First-principles data

dibismuth tritelluride (No. 166)
functional: GFN1-xTB (tight binding)
unit-cell volume (hexagonal axes, Z = 3): 453.3 Å³
volume per atom: 30.22 Å³

BaPbSn₂O₆ (No. 123)
functional: PBEsol
unit-cell volume: 137.8 Å³
number of formula units Z: 1

cubic perovskite SrNbO₃ (No. 221)
functional: r2SCAN
unit-cell volume (Z = 1): 65.82 Å³

AgAu₅In (No. 8)
functional: PET-OMAD-S (machine-learned potential)
unit-cell volume (14 atoms): 243.8 Å³

Ag₂Se₃STa₂O₁₄ (No. 6)
functional: rev-vdW-DF2
unit-cell volume (Z = 1): 306.6 Å³

CdZnSi4O10 (Amm2)
functional: PET-OMat-S (machine-learned potential)
unit-cell volume: 331.8 Å³
number of formula units Z: 2

ZnCrF₆ (No. 148)
functional: r2SCAN+rVV10
unit-cell volume (hexagonal axes): 274.6 Å³
number of atoms in the cell: 24
volume per atom: 11.44 Å³

common salt
functional: PBEsol
unit-cell volume: 175.9 Å³
number of atoms in the cell: 8